DFT results

compound; symmetry; system; method; remark; result; measured
orthorhombic Sc4PN2; No. 63; -; r²SCAN; -; "shear modulus μ 98.6 GPa; Young's modulus of elasticity 241 GPa; Poisson ratio (ν) 0.22; crystal density 3.90 g/cm3; B 144 GPa; Ranganathan–Ostoja-Starzewski anisotropy index 0.10"; -
monoclinic Ca2PtRhO6; No. 12; for T = 300 K; r²SCAN; -; "wavenumber below which modes carry 50% of the heat in a polycrystal with 100 nm grains 131 1/cm; wavenumber below which modes carry 90% of the heat in a polycrystal with 100 nm grains 306 1/cm"; -
monoclinic Sr2(SeO4)F2; No. 15; -; r²SCAN; -; "Se–O nearest-neighbor distance 1.64 angstrom; Sr–F nearest-neighbor distance 2.46 angstrom"; -
orthorhombic AgTaO3; No. 63; -; r²SCAN; -; "band gap pressure coefficient -21.2 meV/GPa; theoretical derivative of the band gap with respect to ln V 3.93 eV; theoretical change in the smallest direct energy gap per unit volumetric strain 3.93 eV; B 185 GPa"; -
orthorhombic Cr5Al; No. 65; -; r²SCAN; -; "electron effective mass m_e* along the a direction 0.66 m0; m_e* along c 1.0 m0; effective mass of electrons along the crystallographic b axis 1.0 m0"; -
tetragonal Hf3SiO8; No. 121; V_O^{×} center, 8i site at (0.2, 0.2, 0.42), O-rich conditions; r²SCAN; -; formation energy 6.33 eV; -
orthorhombic Gd3HfO5N; No. 36; -; r²SCAN; -; net magnetic moment μ 0.00 μ_B/atom; -
Mg11Cu4In9; Cmmm; Cu 2p core level, reference: copper, in space group 225; r²SCAN; -; "Fermi-level-referenced binding energy (BE) 933.40 eV; XPS binding energy shift 0.70 eV; initial-state CLS 0.50 eV; final-state relaxation component of ΔBE 0.20 eV"; -
monoclinic La4RhPtTe2; No. 10; -; r2SCAN+rVV10; -; volume 30.3 Å³/atom; -
TbScGe; I4/mmm; -; r²SCAN; -; "terbium 5d density of states at the Fermi energy per eV per terbium atom 0.49; scandium 3d density of states at the Fermi energy per eV per scandium atom 0.84; germanium 4s density of states at the Fermi energy per eV per germanium atom 0.006; germanium 4p density of states at the Fermi energy per eV per germanium atom 0.13"; -
tetragonal Y3Sc2InN6; No. 123; -; HSE12; without LO-TO splitting; ω_max(Γ) 676 1/cm; -
Sr3Au2As4; C2/m; -; r2SCAN+rVV10; -; interband ε_2 averaged over 800–2500 nm 18; -
glassy As0.28Sb0.06Te0.52Se0.14; -; -; r2SCAN+rVV10; a learned potential made the glass; "average BEC of As 1.05 e; average BEC of Sb 3.28 e; average BEC of Se -1.56 e; average BEC of Te -0.57 e"; -
cubic Ba2SrSeO6; No. 225; K_Ba center; r2SCAN with HSE06 band edges; further charges may be stable; "zero-phonon energy for electron capture at a centre of charge 0 3.72 eV; relaxation energy for electron capture in charge state 0 1.20 eV; average phonon energy for electron capture in charge state 0 62 meV; lower bound on the HR factor for electron capture at charge 0 19.5; classical NMP barrier (e⁻ capture, initial charge state 0) 1.32 eV; E_em (radiative e⁻ capture, initial charge 0) 2.52 eV"; -
chalcopyrite AgGaSe2; No. 122; using the r²SCAN-relaxed structure; HSE06 with spin-orbit coupling; -; theoretical VBM–CBM gap 1.34 eV; band gap = 1.83 eV
tetragonal Mg5GaSn; No. 123; -; r²SCAN; -; "ε_2 at 0.5 eV excluding the intraband (Drude) term 17; ε_2 at 0.75 eV excluding the intraband (Drude) term 17; ε_2 at 1 eV excluding the intraband (Drude) term 29; ε_2 at 1.25 eV excluding the intraband (Drude) term 26; ε_2 at 1.5 eV excluding the intraband (Drude) term 32; ε_2 at 2 eV excluding the intraband (Drude) term 49"; -
Ba2MgS3; P-3m1; -; r²SCAN; -; "direction-averaged hole mass m_h (harmonic mean) 0.587 m0; polycrystalline shear modulus in the Voigt-Reuss-Hill approximation 20.43 GPa; Hill-averaged Young's modulus 54.17 GPa; elastic constant C11 67.98 GPa; elastic constant C12 45.09 GPa"; -
rhombohedral Sb2O3F3; No. 155; -; r²SCAN; -; "lowest plasma energy E_p over electric-field directions 3.26 eV; ratio of the second-largest to the largest principal plasma energy 0.86; planar-surface α_s 50 %; Q_LSP (−ε′/ε″) at 555 nm 0.00; reflectivity R(λ = 555 nm) 3 %"; -
triclinic ordered CaZr0.5Ti0.5SiO5; No. 2; -; r²SCAN; -; "max. phonon frequency 1048 1/cm; highest zone-center longitudinal optical phonon frequency 1028 1/cm; DOS-weighted average phonon frequency ω_av 426 1/cm; Debye temperature θ_D from the average phonon frequency 818 K; maximum phonon gap 59 1/cm; zero-point vibrational energy (ZPVE) 79.3 meV per atom"; -
tetragonal Hf5NbSi4; No. 83; -; r²SCAN; -; "shear modulus μ 110 GPa; Young's modulus of elasticity 269 GPa; Poisson ratio (ν) 0.22; crystal density 10.4 g/cm3; B 157 GPa; Ranganathan–Ostoja-Starzewski anisotropy index 0.25"; -
hexagonal NbNi6Ge; No. 187; -; SCAN+rVV10; doubtful: it includes the strain energy of another functional's geometry; formation enthalpy -0.21 eV per atom; -
tetragonal Y2MgPd5Zn2; No. 127; -; r²SCAN; -; interband ε_2 averaged over 800–2500 nm 42; -
monoclinic LiBaPuO5; No. 15; -; r2SCAN shifted to the HSE06 gap; -; "E_onset (direct absorption, α = 1/μm) 3.36 eV; theoretical excess of the optical onset over the energy gap 0.24 eV; E_onset (direct absorption, α = 10/μm) 3.53 eV; coefficient of direct absorption for 589 nm light 0.00 per μm; ideal solar conversion efficiency of a 0.5 micron thick PV cell without phonon-assisted absorption 2.0 %"; -
rhombohedral BiZn2SbO6 (11-20); No. 146; top layer 2 O, then O and BiZn2Sb, from the bulk band edges; r²SCAN; -; E_vac − E_CBM 3.99 eV; -
cubic Co3Ga; No. 221; +2% biaxial strain in (001), no Poisson relaxation; GGA-PBEsol; -; "mean density of states in a window of roughly ±0.2 eV centred on E_F 1.663 states/eV per atom; mean carrier speed at the Fermi energy 1.419 10⁵ m/s; spin polarization near the Fermi level -87.13 %; maximum site-projected spin moment 1.409 μB; magnetocrystalline anisotropy energy E_MCA (positive favors an easy axis) -0.003 meV per atom; magnetocrystalline anisotropy energy density (positive for an easy axis) -0.045 MJ/m³"; -
Ag2Se; P212121; -; r2SCAN+rVV10; -; bulk modulus 73 GPa; -
hexagonal Y2PtAs2; No. 186; -; the RPA on formation and cohesion (on r2SCAN's orbitals); from grey As; RPA formation energy -1.47 eV per atom; -
triclinic InSe3; No. 1; conduction-band electrons; HSE06 with spin–orbit coupling; -; "S at carrier concentration 1e+18 cm⁻³ and T = 600 K -551 μV K⁻¹; S at carrier concentration 1e+19 cm⁻³ and T = 600 K -354 μV K⁻¹; S at carrier concentration 1e+20 cm⁻³ and T = 600 K -172 μV K⁻¹; S at carrier concentration 1e+21 cm⁻³ and T = 600 K -46 μV K⁻¹"; -
glassy Ge0.19Se0.73S0.08; -; -; r2SCAN with HSE06's shift; a learned potential made the glass; RI at 1550 nm 2.458; -
KBaGdWO6; F-43m; -; r²SCAN; -; Gd magnetic moment 6.84 μB; -
rhombohedral BiNi2ScO6; No. 146; -; r2SCAN+U; -; "shear modulus μ 78.7 GPa; Young's modulus of elasticity 205 GPa; Poisson ratio (ν) 0.30; crystal density 6.83 g/cm3; B 170 GPa; Ranganathan–Ostoja-Starzewski anisotropy index 0.08"; -
Pm-3m CsCl(110) on Pnma Sb2Se3(100); -; -; r2SCAN+rVV10 with HSE06 band edges; -; "valence band step from Sb2Se3 to CsCl -1.75 eV; conduction band step from Sb2Se3 to CsCl 3.50 eV"; -